compound	symmetry	method	cell volume V [Å³]	number of atoms in the cell	volume per atom [Å³]
LiCl	P63mc	MACE-MPA-0+D3(BJ) (machine-learned potential)	80.69	4	20.17